In6Se7 (P21/m) by r2SCAN+rVV10 -> elongation of the Wulff shape 1.06, flatness of the Wulff polyhedron 1.29, surface area fraction of the dominant form on the equilibrium crystal shape 26 %, Wulff-averaged surface energy 0.424 J/m2, ΔE_f (5 nm particle) -0.555 eV per atom, sphericity of the equilibrium crystal shape 0.91
Mg12Sc12KB42 (P6/mmm, hexagonal) by r2SCAN+rVV10 -> elongation of the Wulff shape 1, flatness of the Wulff polyhedron 6.5, surface area fraction of the dominant form on the equilibrium crystal shape 78 %, Wulff-averaged surface energy 0.78 J/m2, ΔE_f (5 nm particle) -0.415 eV per atom, sphericity of the equilibrium crystal shape 0.55
chalcopyrite magnesium silicon arsenide (I-42d, tetragonal) by r2SCAN+rVV10 -> elongation of the Wulff shape 1, flatness of the Wulff polyhedron 1.04, surface area fraction of the dominant form on the equilibrium crystal shape 56 %, Wulff-averaged surface energy 0.88 J/m2, ΔE_f (5 nm particle) -0.242 eV per atom, sphericity of the equilibrium crystal shape 0.922